First-principles data

r2SCAN+rVV10 gives Y4SnGeTe2 (I-4m2) a mean imaginary part of the interband dielectric function from 800 to 2500 nm of 15.
r2SCAN predicts that ZrPt9Ga2 (P4/mmm) has a NN Pt–Ga separation of 2.73 Å, a Pt–Pt nearest-neighbor distance of 2.77 Å and a NN Zr–Pt separation of 2.80 Å.
r2SCAN predicts that the (001) facet of TlMg3Zn8Te12 (P1) has a γ_surf of 0.26 J m-2.
r2SCAN+U gives In2MoSbO8 (Cmmm) (at 600 K) a frequency below which phonons contribute 50% of κL in 100 nm grains of 112 cm⁻¹ and a frequency below which phonons contribute 90% of κL in 100 nm grains of 268 cm⁻¹.
HSE06 predicts that Cu2ZnSiTeSe3 (Cm) has a calculated band gap of 1.35 eV.
r2SCAN gives iridarsenite (IrAs2) (at 300 K) a cubic force at classical thermal amplitudes (% of harmonic) of 11, a Γ_4ph as a percentage of Γ_total for heat-carrying phonons of 2 and a wave-like tunneling share of κL in percent of 0.00.
HSE06+SOC predicts that electrons in Ag2CdZn3Ga2S8 (P1) has a Seebeck coefficient (1e+18 cm⁻³ doping, 300 K) of -286 μV K⁻¹, a Seebeck coefficient (1e+19 cm⁻³ doping, 300 K) of -116 μV K⁻¹ and a Seebeck coefficient (1e+20 cm⁻³ doping, 300 K) of -30 μV K⁻¹.
r2SCAN predicts that RaTi(PO4)2 (C2/m) has a mh* (∥ b) of 1.3 m₀, a hole effective mass along [10−1] of 3.6 m₀ and a hole effective mass at 3° from [101] of 15 m₀.
r2SCAN+U gives SrCrAsO6 (P312) a shear modulus G of 48.6 GPa, an E of 128 GPa, a ν of 0.32, a density of 4.57 g/cm3, a K of 105 GPa and an A^U of 2.1.
Boltzmann equation in r2SCAN gives Zn2SnSiN4 (Pmn2_1) a Wigner coherence term as a fraction of the total lattice thermal conductivity at 300 K (r2SCAN, Boltzmann transport) of 0.40 %, a ratio of largest to smallest principal lattice thermal conductivity at 300 K from the phonon Boltzmann equation at the r²SCAN level of 1.28, a r2SCAN BTE phonon thermal conductivity κph in the direction of poorest heat conduction at 300 K of 32.26 W/m-K, a r2SCAN BTE mode-averaged phonon linewidth normalized by frequency at 300 K of 0.70 % and an average κL (r2SCAN, 300 K) of 37.91 W/m-K.
HSE06+SOC gives electron carriers in ordered Mg0.125Zn0.875O (Cm) a Seebeck coefficient (1e+18 cm⁻³ doping, 900 K) of -469 μV K⁻¹, a Seebeck coefficient (1e+19 cm⁻³ doping, 900 K) of -275 μV K⁻¹ and a Seebeck coefficient (1e+20 cm⁻³ doping, 900 K) of -109 μV K⁻¹.
r2SCAN predicts that Sr2Ni5Zn5 (Pmmm) has a compression modulus of 97 GPa.
r2SCAN predicts that IrCu7Zn4 (P-1) has a plasma energy ħω_p of 5.04 eV, a Fermi velocity vF (rms) of 6.40 ×10⁵ m/s, a ρ0λ product of 13.3 ×10⁻¹⁶ Ω m², an ωp,min of 4.13 eV, a highest plasma frequency ωp in any direction of 5.64 eV and a ρλ product along the best axis of 10.7 ×10⁻¹⁶ Ω m².
r2SCAN+rVV10 with HSE06 band edges predicts that the ZnPS3/PtSSe vdW heterojunction (remark: this method failed a lab check: barrier for holes) has a VBM of PtSSe relative to ZnPS3 of 0.792 eV.
MS0 gives Hf2V3Cu (R-3m) (on the lattice of Hf2V3Pt) a density of states within about 0.2 eV of the Fermi energy of 1.103 states/eV per atom.
HSE06+SOC predicts that Sr3AlSb3 (Cmce) has an undoped electrical conductivity over relaxation time at 600 K of 0.0011 ×10¹⁸ per Ω m s and an undoped electrical conductivity over relaxation time at 900 K of 0.029 ×10¹⁸ per Ω m s.
r2SCAN+rVV10 gives MgSc2Te4 (Fd-3m) a number of 3d electrons per scandium atom in filled states of 1.6, a number of 5s electrons per tellurium atom in filled states of 1.8, an occupied Te 5s band centre relative to the VBM of -10.61 eV, a number of 5p electrons per tellurium atom in filled states of 4.9 and an occupied Te 5p band centre relative to the VBM of -2.18 eV.
r2SCAN gives Sc6Cu7Zn16 (Fm-3m) a number of 3d electrons per scandium atom in filled states of 2.1, an EF-referenced center of mass of the occupied Sc 3d partial DOS of -1.58 eV, a number of 3d electrons per copper atom in filled states of 9.8, an EF-referenced center of mass of the occupied Cu 3d partial DOS of -3.37 eV, a number of 3d electrons per zinc atom in filled states of 10 and an EF-referenced center of mass of the occupied Zn 3d partial DOS of -7.53 eV.
r2SCAN+rVV10 gives Fm-3m TaC(100) on Fm-3m Cs2TeBr6(100) (remark: this method failed a lab check: work of separation) an interfacial work of separation of 0.27 J m-2.
r2SCAN+U gives alluaudite-type NaCo3(HAsO4)2(AsO4) a ΔEf of -1.49 eV per atom.
HSE06 predicts that C3H6N8O3 (P21/c) has a calculated smallest direct band-gap energy Eg,dir of 3.73 eV and a calculated Eg^SOC of 3.73 eV.
HSE06 predicts that Zr3CoAu5Al3 (Imm2) has an atomic volume of 17.3 Å³ per atom.
r2SCAN shifted to the HSE06 gap gives K2UO2S2 (C2/m) a long-wavelength refractive index of 2.07, an optical dielectric constant of 4.27, a real part of the complex refractive index at 589 nm of 2.24, a birefringence Δn at long wavelengths of 0.349, a birefringence value (Δn) at λ = 589 nm of 0.580 and a direct absorption onset at α = 1 μm⁻¹ of 2.71 eV.
r2SCAN+rVV10 predicts that Mn2SiSe4 (Pnma) has a net magnetization of 0.00 μ_B/atom.